## Be₂Ge₂P₃Bi (C2)
DFT (PBEsol) results
volume: 19.4 Å³ per atom

## RbNaOsF₆ (P312)
r2SCAN meta-GGA results
volume: 18.5 Å³ per atom